First-principles data

Q: What does r²SCAN+rVV10 give for SbPO<sub>2</sub>Cl<sub>6</sub> in P2<sub>1</sub>/c?
A: The cell volume (Z = 4) is 978.4 Å³.

Task: estimate the r²SCAN result for Mg<sub>3</sub>Y<sub>3</sub>Hg<sub>3</sub>TlIn<sub>2</sub> in Imm2.
Answer: unit cell volume (Z = 2) 569.4 Å³

Q: What does r²SCAN+rVV10 give for KCoBr<sub>3</sub> in R-3c?
A: The volume of the unit cell (hexagonal axes, Z = 6) is 794.4 Å³ and the volume per atom is 26.48 Å³.

Task: estimate the PET-OMat-S (machine-learned potential) result for Mo<sub>2</sub>InGaO<sub>8</sub> in Imm2.
Answer: conventional cell volume 281.3 Å³ and number of formula units Z 2

Q: What does r²SCAN+rVV10 give for RbInSnCl<sub>4</sub> in I4mm?
A: The volume of the conventional unit cell (Z = 2) is 481.0 Å³.

Task: estimate the RPBE result for Cu<sub>3</sub>Mg<sub>2</sub>CdP<sub>4</sub> in P-42m.
Answer: cell volume (10 atoms) 194.8 Å³

Task: estimate the GGA-PBEsol result for Ga2Sb2SeSTe4 in Imm2, no. 44.
Answer: conventional cell volume 521.1 Å³ and number of formula units Z 2

Task: estimate the GGA-PBE result for FePt<sub>3</sub>Pd<sub>2</sub> in Pmmm.
Answer: cell volume V 179.8 Å³, number of formula units Z 2 and volume per atom 14.99 Å³

Q: What does GGA-PBE give for RuNi3Si8 in C2/m?
A: The cell volume (Z = 2) is 331.6 Å³.

Q: What does r²SCAN+rVV10 give for RbK2InAs2 in Ibam?
A: The conventional cell volume is 831.1 Å³, the number of atoms in the cell is 24 and the volume per atom is 34.63 Å³.

Task: estimate the GGA-PBEsol result for Co<sub>2</sub>GaGe in Fm-3m.
Answer: unit cell volume (Z = 4) 186.8 Å³

Task: estimate the r²SCAN result for Ni<sub>4</sub>Ir in I4/m.
Answer: volume of the conventional unit cell (10 atoms) 114.1 Å³

Q: What does HSE give for cubic Laves phase NbCr<sub>2</sub>?
A: The volume of the conventional unit cell is 324.2 Å³, the number of atoms in the cell is 24 and the volume per atom is 13.51 Å³.

Q: What does SevenNet-0 (machine-learned potential) give for Zr3GaO in Cmcm?
A: The cell volume V (Z = 4) is 342.0 Å³.

Task: estimate the r²SCAN result for Os<sub>2</sub>Ga<sub>5</sub>Si in Cmm2.
Answer: cell volume V 558.7 Å³, number of formula units Z 4 and volume per atom 17.46 Å³

Q: What does MACE-MPA-0 (machine-learned potential) give for CrRu2Ir6 in C2/m?
A: The volume of the conventional unit cell (18 atoms) is 253.3 Å³.

Q: What does rigid-ion Morse (force field) give for ordered Sn<sub>0.5</sub>Si<sub>0.5</sub>O<sub>2</sub> in P-3m1?
A: The cell volume V (12 atoms) is 267.4 Å³.

Q: What does rMS-RPBEl give for Zr<sub>2</sub>Pt<sub>3</sub>Al in R-3m?
A: The unit cell volume (hexagonal axes) is 305.3 Å³, the number of formula units Z is 3 and the volume per atom is 16.96 Å³.

Q: What does DFT-LDA give for Hf<sub>4</sub>Pt<sub>3</sub>Au in Pm?
A: The unit cell volume is 145.4 Å³ and the number of atoms in the cell is 8.

Q: What does r²SCAN give for YGa3N4 in Cm?
A: The unit cell volume is 208.5 Å³ and the number of formula units Z is 2.

Task: estimate the PET-MAD-S 1.6+D3(BJ) (machine-learned potential) result for Al<sub>3</sub>P<sub>2</sub>As in Imm2.
Answer: conventional cell volume (Z = 2) 251.8 Å³

Task: estimate the r²SCAN+rVV10 result for ZnSiS in P3m1.
Answer: conventional cell volume 48.64 Å³ and number of formula units Z 1

Task: estimate the GGA-PBEsol result for CaCu<sub>2</sub> in Imma.
Answer: cell volume 212.7 Å³, number of formula units Z 4 and volume per atom 17.73 Å³

Task: estimate the HSE result for MgCd<sub>2</sub>ZnTe<sub>4</sub> in R3m.
Answer: unit cell volume (hexagonal axes, 24 atoms) 800.3 Å³ and volume per atom 33.35 Å³